{"formula": "ScHfNiSi2", "sg": "#12", "xc": "r²SCAN", "absorption cross section per particle volume (C_abs/V) for a small sphere immersed in water, 400 to 700 nm [μm²/μm³]": 15, "absorption cross section per particle volume (C_abs/V) for a small sphere immersed in water, 700 to 1350 nm [μm²/μm³]": 5.9}
{"formula": "Ti2CrIn", "sg": "#123", "xc": "r²SCAN", "absorption cross section per particle volume (C_abs/V) for a small sphere immersed in water, 400 to 700 nm [μm²/μm³]": 8.9, "absorption cross section per particle volume (C_abs/V) for a small sphere immersed in water, 700 to 1350 nm [μm²/μm³]": 3.8}
{"formula": "V2CrMn", "sg": "#123", "xc": "r²SCAN", "absorption cross section per particle volume (C_abs/V) for a small sphere immersed in water, 400 to 700 nm [μm²/μm³]": 7.5, "absorption cross section per particle volume (C_abs/V) for a small sphere immersed in water, 700 to 1350 nm [μm²/μm³]": 5.6}
{"formula": "SrCu2Au4", "sg": "#139", "xc": "r²SCAN", "absorption cross section per particle volume (C_abs/V) for a small sphere immersed in water, 400 to 700 nm [μm²/μm³]": 24, "absorption cross section per particle volume (C_abs/V) for a small sphere immersed in water, 700 to 1350 nm [μm²/μm³]": 4.1}